Task: estimate the DFT-r2SCAN result for Mg3IrPd2 in P4/mmm.
Answer: volume per atom 15.3 Å³/atom

Q: What does DFT-HSE06 give for MnTaSe4 in P2/m?
A: The calculated E_g (one spin channel) is 0.34 eV.

Q: What does r2SCAN+rVV10 give for amorphous Hf–Si–O–N (23.1 at.% Hf, 14.1 at.% Si, 39.6 at.% O and 23.2 at.% N) (remark: a learned potential made the glass; this method failed its lab check; its conductivities tend to be low)?
A: The Allen-Feldman thermal conductivity at 600 K is 0.825 W m-1 K-1.

Task: estimate the vdW-DF-C09 result for W4TaN5 in P-6m2.
Answer: formation energy per atom -0.75 eV per atom

Q: What does r2SCAN with HSE06 band edges give for a H interstitial in Cd2BeO3 in Cmc21 (in the growth that favours it most)?
A: The ΔH_f (E_F = E_VBM + E_g/2) is -0.07 eV.

Task: estimate the DFT-r2SCAN result for Y2Pt4InGe3 in P-4m2.
Answer: mean Bader charge on yttrium atoms 1.84 e, mean Bader charge on platinum atoms -1.21 e, mean Bader charge on indium atoms 0.62 e and mean Bader charge on germanium atoms 0.18 e

Task: estimate the DFT-r2SCAN result for Y2ZnIn3 in Cm.
Answer: calculated bandgap 0.00 eV

Task: estimate the DFT-r2SCAN result for Sc5ZrCo6 in Cmmm.
Answer: bulk modulus 108 GPa

Q: What does r2SCAN + SOC give for negative charge carriers (e⁻) in Sb4Te3Se3 in Cm (remark: The undoped crystal's own electrons and holes change the coefficient by 10 μV/K or more up to 10¹⁸ per cm³ at 300 K, up to 10¹⁹ at 600 K and up to 10¹⁹ at 900 K, and the second set's often at heavier doping and lower temperature too. Those values, of which some even have their sign reversed, hang on the gap, and on giving electrons and holes the same relaxation time. r2SCAN usually makes a gap too narrow. HSE06 gives these bands a gap of 0.06 eV)?
A: The maximum PF/τ at 300 K with a Seebeck coefficient of at least 100 μV/K in magnitude is 1.4 ×10¹⁰ W/(m K² s) and the maximum PF/τ at 600 K with a Seebeck coefficient of at least 100 μV/K in magnitude is 11 ×10¹⁰ W/(m K² s).

Task: estimate the r2SCAN+rVV10 result for La4RuBi2 in I4/mmm.
Answer: volume per atom 33.6 Å³/atom

Task: estimate the DFT-r2SCAN result for LaPt4Sn12 in Im-3.
Answer: Im ε_inter at ħω = 3 eV 16 and Im ε_inter at ħω = 5 eV 6.5

Task: estimate the r2SCAN + SOC result for InAl3Sb4 in P-43m (remark: The undoped crystal's own electrons and holes change the coefficient by 10 μV/K or more up to 10¹⁸ per cm³ at 900 K, and the second set's often at heavier doping and lower temperature too. Those values hang on the gap, and on giving electrons and holes the same relaxation time. r2SCAN usually makes a gap too narrow. HSE06 gives these bands a gap of 1.27 eV).
Answer: intrinsic conductivity per unit relaxation time (σ/τ) at T = 600 K 0.00024 ×10¹⁸ per Ω m s and intrinsic conductivity per unit relaxation time (σ/τ) at T = 900 K 0.012 ×10¹⁸ per Ω m s

Q: What does DFT-r2SCAN give for ScHfZr2 in R3m?
A: The mean atoms-in-molecules (AIM) basin volume for Sc is 16.5 Å3, the mean atoms-in-molecules (AIM) basin volume for Hf is 23.1 Å3 and the mean atoms-in-molecules (AIM) basin volume for Zr is 26.7 Å3.

Task: estimate the DFT-r2SCAN result for LuMn2Si2 in I4/mmm.
Answer: volume per atom 15.2 Å³/atom

Task: estimate the r2SCAN+rVV10 result for Tl4SnS3 in Cm.
Answer: modulus of rigidity 4.6 GPa and tensile modulus 12.8 GPa

Task: estimate the DFT-PBEsol result for YNi2Si in Pnma.
Answer: volume per atom 14.8 Å³/atom

Q: What does DFT-HSE06 give for benitoite-type BaSi4O9?
A: The κ-weighted median phonon MFP (HSE06, BTE, 300 K) is 6.9 nm and the 4ph share of the total scattering rate of heat-carrying phonons at 300 K (HSE06 phonon BTE) is 8.7 %.

Task: estimate the SOGGA result for MgCu2Ga in P4/mmm.
Answer: formation energy per atom -0.11 eV per atom

Task: estimate the HSE06 + SOC result for Ag2HgGeS4 in Pc.
Answer: Seebeck coefficient S of the undoped material in its most conductive direction at 900 K -701 μV/K, undoped Seebeck coefficient along the second-best conducting direction at 900 K -674 μV/K and thermoelectric power of the undoped crystal along its least conducting principal axis at 900 K -693 μV/K

Q: What does HSE06 + SOC give for PtSi3P2 in P1?
A: The intrinsic charge-carrier density (n_i, 600 K) is 1.7e+15 cm⁻³ and the intrinsic charge-carrier density (n_i, 900 K) is 1e+17 cm⁻³.

Q: What does DFT-r2SCAN give for ScHfZnIn in P4mm?
A: The bare Drude plasma energy is 3.03 eV, the lowest of the three principal unscreened plasma energies is 2.36 eV, the lowest plasmon energy is 13.85 eV, the total solar absorptance of an opaque surface is 44 %, the T_vis of a 10 nm film is 26 % and the hyperbolic window width is 0.00 eV.

Q: What does DFT-r2SCAN give for V8Os8Ir8Zn8H in Imm2 (no spin)?
A: The formation energy per atom is -0.29 eV per atom.

Q: What does DFT-r2SCAN give for MoCr2Ni9 in P4/mmm?
A: The molybdenum site moment is 0.27 Bohr magnetons and the chromium site moment is 2.78 Bohr magnetons.

Task: estimate the r2SCAN+rVV10 result for Sb3SeBr7 in P3m1.
Answer: occupied Br 4p band centre relative to the VBM -2.25 eV

Q: What does r2SCAN+rVV10 give for NaBiZnTe3 in P21/m?
A: The mean Bader charge on sodium atoms is 0.86 e, the mean Bader charge on bismuth atoms is 0.86 e, the mean Bader charge on zinc atoms is 0.54 e and the mean Bader charge on tellurium atoms is -0.76 e.

Q: What does DFT-r2SCAN give for Ba3GeO5 in R3m?
A: The formation energy per atom is -2.68 eV per atom.

Task: estimate the r2SCAN with HSE06's shift result for amorphous Hf–Si–Ta–Nb–O (17.3 at.% Hf, 6.4 at.% Si, 4.5 at.% Ta, 3.8 at.% Nb and 68.1 at.% O) (remark: a learned potential made the glass).
Answer: calculated optical band gap (Tauc) 4.664 eV and real part of the refractive index at 633 nm 2.022

Q: What does r2SCAN+rVV10 give for Cs2CaGeBr6 in Fm-3m?
A: The energy above the ground-state hull is 28 meV/atom, the cohesive energy of the solid is 3.39 eV per atom and the D_calc is 4.07 g/cm3.

Task: estimate the DFT-r2SCAN result for RuRh5 in P4/mmm.
Answer: formation energy per atom 0.01 eV per atom

Task: estimate the r2SCAN+rVV10 result for La4N2Te2S in C2/m (at 300 K).
Answer: κ_L along a in a single 100 nm grain 2.0 W m-1 K-1, single-grain lattice thermal conductivity κ_l (b axis, 100 nm grain) 4.3 W m-1 K-1 and c-axis lattice thermal conductivity of a single 100 nm grain 1.6 W m-1 K-1

Task: estimate the DFT-r2SCAN result for BaBi2Al2O7 in R32.
Answer: energy above the ground-state hull 45 meV/atom, cohesive energy of the solid 5.24 eV per atom, D_calc 5.63 g/cm3 and formation energy E_f calculated with spin–orbit coupling (SOC) -2.371 eV per atom

Task: estimate the DFT-r2SCAN result for Sc3Ni4Al2 in C2/m.
Answer: 400–700 nm absorption cross section per volume of a sphere in water in the small-particle limit 18 μm²/μm³ and 700–1350 nm absorption cross section per volume of a sphere in water in the small-particle limit 6.1 μm²/μm³